Simulation summary

GaNi₇ (I4/mmm, #139), in the unit cell of Fe₇Ga; HSE06 hybrid DFT; net spin moment 0.8 μ_B/atom
PdNiFe₂ (Pmma, #51); r2SCAN meta-GGA; net spin moment 1.8 μ_B/atom
CrEu₆Si₂S₁₄ (P3, #143); r2SCAN meta-GGA; net spin moment 1.7 μ_B/atom
VTi₂ (Cmmm, #65); r2SCAN meta-GGA; net spin moment 0.0 μ_B/atom
PtNi₂ (P1, #1); r2SCAN meta-GGA; net spin moment 0.7 μ_B/atom
ScRuNOF6 (Imm2); optB86b-vdW; net spin moment 0.0 μ_B/atom
PuAlF₆ (Fm-3m, #225); r2SCAN meta-GGA; net spin moment 0.6 μ_B/atom
Ni2RuCu (P4/mmm); r2SCAN meta-GGA; net spin moment 0.3 μ_B/atom